Computed values

V2MoRuCN [C2, no. 5] | DFT-PBEsol | volume of the unit cell 130.1 Å³ | number of formula units Z 2